Computed values

formula, space group, method, result
Na(HF)2F·H2O, C2, r2SCAN+rVV10, cell volume V 704.9 Å³; number of atoms in the cell 72; volume per atom 9.790 Å³
Ta4SiC3, Pm-3m, GGA-PBE, cell volume V (8 atoms) 101.4 Å³
Pt8Ag, P-31m, r²SCAN, cell volume V (9 atoms) 139.0 Å³
Co2Sn2Ge, P-3m1, GGA-PBEsol, cell volume V 80.00 Å³; number of atoms in the cell 5
SrCdZnF6, Cmc21, r²SCAN, cell volume V 486.4 Å³; number of atoms in the cell 36
BaCaMgBi2, Cmc21, r2SCAN+rVV10, cell volume V 692.0 Å³; number of formula units Z 4
In3AlP2Sb2, Cmm2, GGA-PBEsol, cell volume V 453.1 Å³; number of formula units Z 2
La2AgCuSi2, P-6m2, SCAN, cell volume V 134.2 Å³; number of atoms in the cell 6
B2 VRu, Pm-3m, HSE, cell volume V 26.20 Å³; number of atoms in the cell 2; volume per atom 13.10 Å³
Zr4C3P, Pm-3m, DFT-LDA, cell volume V 110.7 Å³; number of atoms in the cell 8
LiN4, I41/amd, r2SCAN+rVV10, cell volume V (20 atoms) 236.4 Å³
In3GaAlSb5, Cm, SevenNet-l3i5 (machine-learned potential), cell volume V 675.8 Å³; number of formula units Z 2; volume per atom 33.79 Å³
Sr2NbSbO7, Cm, r²SCAN, cell volume V (44 atoms) 616.5 Å³
TlHP2O7, P21/c, r2SCAN+rVV10, cell volume V (Z = 4) 556.6 Å³; volume per atom 12.65 Å³
Li6CTe, P-6m2, DFT-LDA, cell volume V 116.9 Å³; number of formula units Z 1
Ba3YbNb2O9, P-3m1, r²SCAN, cell volume V (Z = 1) 219.8 Å³
Sc2Hf3S9, P-3m1, r2SCAN+rVV10, cell volume V 631.4 Å³; number of formula units Z 2
Pb3HfZr2Se9, P3m1, GGA-PBEsol, cell volume V 435.3 Å³; number of atoms in the cell 15; volume per atom 29.02 Å³
K2(NH3)H2, Cm, optB86b-vdW, cell volume V (Z = 2) 244.8 Å³
Pb3SnTi2O9, Cmmm, GGA-PBEsol, cell volume V 377.4 Å³; number of formula units Z 2
RuSe2, P42/mnm, r²SCAN, cell volume V 121.8 Å³; number of atoms in the cell 6
Mo6GaAl, Pm-3, GGA-PBEsol, cell volume V 119.0 Å³; number of formula units Z 1
Ti7O6N2, Fm-3m, r²SCAN, cell volume V 588.6 Å³; number of formula units Z 4
Fe3Al, Pm-3n, DFT-LDA, cell volume V 88.73 Å³; number of formula units Z 2